Calculated properties

| Formula | Symmetry | Theory | Volume [Å³ per atom] |
|---|---|---|---|
| Co2FePaO6 | R3 | r2SCAN+U | 11.7 |